Crystal, Symmetry, Functional, Result
magnesium indium selenide, R-3m, MACE-MPA-0+D3(BJ) (machine-learned potential), "unit cell volume (hexagonal axes, 21 atoms) 572.5 Å³"
M'-type gadolinium tantalate, -, MACE-MPA-0 (machine-learned potential), unit cell volume (Z = 2) 156.2 Å³
Li8SrCaBi4, P2/m, DFT (PBEsol), unit cell volume 327.0 Å³; number of formula units Z 1
TaSiC2, P-4m2, DFT (r2SCAN), unit cell volume 97.69 Å³; number of formula units Z 2; volume per atom 12.21 Å³
CsPa3O2N4, P-3m1, r2SCAN+rVV10, unit cell volume 157.5 Å³; number of formula units Z 1; volume per atom 15.75 Å³
Zr8Cu2GaPd, P422, SG4, unit cell volume 229.3 Å³; number of atoms in the cell 12; volume per atom 19.11 Å³
NbGeSiP4, R3m, r2SCAN+D4, unit cell volume (hexagonal axes) 414.5 Å³; number of formula units Z 3
ordered ZrS1.75Te0.25, R3m, vdW-DF3-opt1, "unit cell volume (hexagonal axes, 36 atoms) 851.7 Å³; volume per atom 23.66 Å³"
Rb2AsCl5, I4mm, vdW-DF-cx, unit cell volume (16 atoms) 487.6 Å³
B3PN2, Imm2, DFT (PBEsol), unit cell volume (Z = 2) 91.74 Å³; volume per atom 7.645 Å³
ordered CsSn0.5Ge0.5I3, Fm-3m, DFT (r2SCAN), unit cell volume 1795 Å³; number of atoms in the cell 40
hexagonal lanthanum oxide, P-3m1, r2SCANh, unit cell volume (Z = 1) 81.90 Å³
neodymium tetraboride, P4/mbm, "MACE-MPA-0 (a learned potential that was trained on PBE), at its own relaxed structure and not DFT's", unit cell volume 216.8 Å³; number of atoms in the cell 20; volume per atom 10.84 Å³
Na2LiCo3O6, C2/m, DFT (PBE), unit cell volume 221.8 Å³; number of atoms in the cell 24
Cd5STe4, I-4, DFT (r2SCAN), unit cell volume (20 atoms) 660.1 Å³
Ce2Ni2In, P4/mbm, SevenNet-0 (machine-learned potential), unit cell volume (10 atoms) 205.2 Å³; volume per atom 20.52 Å³
Ca2GaAlO5, Ima2, DFT (r2SCAN), unit cell volume 424.4 Å³; number of atoms in the cell 36
calcium fluoride, Pnma, SevenNet-0 (machine-learned potential), unit cell volume (Z = 4) 154.5 Å³; volume per atom 12.87 Å³
PbSiGe2, P3m1, DFT (PBEsol), unit cell volume 104.1 Å³; number of formula units Z 1
ordered ReSe1.25Te0.75, P3m1, PBE+D3(BJ), unit cell volume (12 atoms) 251.2 Å³; volume per atom 20.94 Å³
ordered AlAs0.5Sb0.5, P-4m2, PET-MAD-S 1.6 (machine-learned potential), unit cell volume (8 atoms) 208.8 Å³; volume per atom 26.10 Å³
indium, R-3m, PBE+D3(BJ), unit cell volume (hexagonal axes) 78.97 Å³; number of atoms in the cell 3
NaCa2Sb3O10, P4/mmm, DFT (PBE), unit cell volume 230.1 Å³; number of formula units Z 1
CuGaSnSe4, Imma, PET-OMat-S (machine-learned potential), unit cell volume (Z = 4) 655.0 Å³
CrRu3Al2, Cmmm, DFT (r2SCAN), unit cell volume (Z = 4) 314.9 Å³; volume per atom 13.12 Å³
Sc2BiAs, R-3m, r2SCAN-L, unit cell volume (hexagonal axes) 283.0 Å³; number of atoms in the cell 12
Ir2Au, I4/mmm, DFT (LDA), unit cell volume (Z = 2) 88.70 Å³
Ga2GeO5, Pnnm, DFT (r2SCAN), unit cell volume 391.4 Å³; number of formula units Z 4; volume per atom 12.23 Å³
La3NiAg, C2/m, DFT (r2SCAN), unit cell volume 571.8 Å³; number of formula units Z 4
Cu2SO4, P2/c, MACE-MPA-0+D3(BJ) (machine-learned potential), unit cell volume (14 atoms) 185.5 Å³
niobium arsenide, I4_1md, B3LYP, unit cell volume 144.1 Å³; number of formula units Z 4
tin selenide, I4/m, r2SCAN+rVV10, unit cell volume (Z = 8) 520.2 Å³